Calculated properties

BiIn3Mg12 (P4/mmm) was studied in DFT-r2SCAN, where its 11 component of the elastic stiffness tensor in Voigt notation equals 71.6 GPa, its 12 component of the elastic stiffness tensor in Voigt notation equals 32.8 GPa, its 13 component of the elastic stiffness tensor in Voigt notation equals 29.2 GPa, its 33 component of the elastic stiffness tensor in Voigt notation equals 73.8 GPa, its 44 component of the elastic stiffness tensor in Voigt notation equals 20.4 GPa and its 66 component of the elastic stiffness tensor in Voigt notation equals 24.5 GPa.
pyrite-type SnO2 (Pa-3) was studied in DFT-PBEsol, where its lowest zone-center optical phonon frequency (negative if imaginary) equals 95.79 cm-1.
Cd3O2S (Cc) was studied in DFT-r2SCAN, where its net spin moment equals 0.00 Bohr magnetons per atom.
A (201)-oriented surface of BiLiBr4 (C2/m) was studied in r2SCAN+D4, where its γ_surf equals 0.16 J/m^2.
Within PET-OMat-S (machine-learned potential), In3S4 (P-43m) is found to have a Voigt–Reuss–Hill shear modulus of 3.83 GPa, a VRH-averaged elastic modulus E of 10.95 GPa, a total-energy difference E − E_Fd-3m of 34.87 meV atom⁻¹, a ν_H of 0.430, an aggregate compressional wave velocity V_P of 2.830 km s⁻¹ and a polycrystalline shear wave velocity of 0.993 km s⁻¹.
Within DFT-r2SCAN, TaLaSe3 (C2/m) is found to have a free-carrier plasma frequency of 1.90 eV, a root mean square (RMS) electron velocity on the Fermi surface of 3.13 ×10⁵ m/s, a resistivity–mean free path product (ρλ) of 46.5 ×10⁻¹⁶ Ω m², a lowest plasma frequency ω_p of 0.85 eV, a highest plasma frequency ω_p in any direction of 2.73 eV and a ρ_0λ along the best axis of 24.7 ×10⁻¹⁶ Ω m².
Au17Zr36BC18 (P-6m2) was studied in DFT-r2SCAN, where its atomic volume equals 16.9 Å³ per atom.
the crystalline Nb3AlN4–amorphous Al2O3 interface was studied in DFT-r2SCAN (remark: a learned potential made the glass), where its Φ_m of the separated electrode equals 4.065 eV and its work per unit area to separate the interface without relaxation equals 1.856 J/m^2.
Within DFT-r2SCAN, Ga2Pt2Ni3 (C2/m) is found to have a slope of ln(magnetic moment) vs. ln(volume) of 3.85 and a hydrostatic bulk modulus of 190 GPa.
Within r2SCAN+U, fingerite (V6Cu11O26) is found to have an E_form of -1.56 eV/atom.
Within DFT-r2SCAN, Mg3Pd2Zn9 (Immm) is found to have a ρλ product along the least favorable axis of 16.1 ×10⁻¹⁶ Ω m².
Within r2SCAN+rVV10, ZnHf (P4/nmm) is found to have an atomic volume of 17.8 Å³ per atom.
Within DFT-r2SCAN, AuPd2Sr8 (C2/m) is found to have a ρλ product along the least favorable axis of 43.2 ×10⁻¹⁶ Ω m².
A neutral Ga vacancy (V_{Ga}) in GaO (gallium(II) oxide) (Imm2) (Ga-rich chemical potentials) was studied in DFT-r2SCAN, where its formation enthalpy equals 5.18 eV.
gamma-silver sulfoiodide was studied in r2SCAN shifted to the HSE06 gap, where its ordinary-ray index of refraction at a wavelength of 589 nm equals 2.98 and its refractive index n_c at 589 nm equals 3.03.
Within r2SCAN+U, Pd3FeBi2O8 (P-1) is found to have a J_s of 0.32 T and a spin polarization ratio at the Fermi level of 58 %.